Computed values

RuIrNiSi6 (Imm2) by PBEsol => volume of the conventional unit cell (Z = 2) 258.0 Å³
Cs2RuClBr5 (I4mm) by PET-OMat-S (machine-learned potential) => volume of the conventional unit cell (18 atoms) 652.6 Å³
B6C (R-3m) by HSE06 => volume of the conventional unit cell (hexagonal axes, Z = 6) 323.6 Å³
Ga3GeCN3 (Pmn2_1) by r2SCAN => volume of the conventional unit cell 184.6 Å³, number of formula units Z 2
LiBiGe2O6 (P4/mmm) by SevenNet-0 (machine-learned potential) => volume of the conventional unit cell (10 atoms) 109.6 Å³
zinc-blende ZnSe (F-43m) by PBEsol => volume of the conventional unit cell (Z = 4) 178.4 Å³
Pb8HfTi7O32 (Fmm2) by HSE06 => volume of the conventional unit cell 2327 Å³, number of formula units Z 4
Ba4VMo2O12 (C2/m) by PBE+U => volume of the conventional unit cell 538.1 Å³, number of formula units Z 2, volume per atom 14.16 Å³